Calculated properties

Crystal & Space group & Functional & Result \\
\hline
tetragonal ordered NaCl₀.₈Br₀.₂ & No. 139 & DFT (PBEsol) & volume of the unit cell 456.9 Å³; number of atoms in the cell 20; volume per atom 22.85 Å³ \\
hexagonal TaVN₂ & No. 187 & MACE-MPA-0 (machine-learned potential) & cell volume V 39.77 Å³; number of formula units Z 1 \\
monoclinic ordered W₀.₅Mo₀.₅Se₂ & No. 6 & PBE+D3(BJ) & unit cell volume (6 atoms) 118.8 Å³; volume per atom 19.80 Å³ \\
orthorhombic boron nitride & No. 38 & DFT (r2SCAN) & cell volume V (Z = 30) 1466 Å³; volume per atom 24.43 Å³ \\
tetragonal SnSi₇ & No. 121 & DFT (PBEsol) & volume of the unit cell 344.0 Å³; number of formula units Z 2; volume per atom 21.50 Å³ \\
orthorhombic Ta₅V₃N₈ & No. 38 & MACE-MPA-0 (machine-learned potential) & unit cell volume 317.9 Å³; number of atoms in the cell 32; volume per atom 9.934 Å³ \\
trigonal SrCa₂N₂ & No. 164 & DFT (r2SCAN) & volume of the unit cell 92.25 Å³; number of atoms in the cell 5 \\
hexagonal InB₂ & No. 191 & DFT (r2SCAN) & unit cell volume (Z = 1) 35.22 Å³; volume per atom 11.74 Å³ \\
orthorhombic PtCuAl₄ & No. 65 & DFT (PBE) & cell volume (Z = 2) 206.2 Å³ \\
Cr3Si-type V₃Pt & - & hybrid DFT (HSE06) & unit cell volume 108.1 Å³; number of atoms in the cell 8 \\
cubic ZnIn₅S₈ & No. 216 & DFT (PBEsol) & unit cell volume (Z = 4) 1252 Å³; volume per atom 22.35 Å³ \\
cubic perovskite sodium metaniobate & - & hybrid DFT (HSE06) & unit-cell volume 60.70 Å³; number of atoms in the cell 5 \\
rhombohedral K₄CdP₂ & No. 166 & PET-OMAD-S (machine-learned potential) & conventional cell volume (hexagonal axes, 21 atoms) 735.4 Å³ \\
cubic PtPd & No. 227 & EAM (force field) & unit cell volume (Z = 16) 471.2 Å³ \\
rhombohedral Ti₄WC₅ & No. 166 & SevenNet-0 (machine-learned potential) & cell volume V (hexagonal axes, Z = 3) 307.3 Å³; volume per atom 10.24 Å³ \\
tetragonal Ru₃ZnSi₂ & No. 123 & DFT (PBEsol) & unit cell volume (Z = 1) 75.76 Å³; volume per atom 12.63 Å³ \\